Simulation summary

We ran PBEsol on ZrO2 in Pbca and found that its unit cell volume (24 atoms) is 316.6 Å³ and its volume per atom is 13.19 Å³.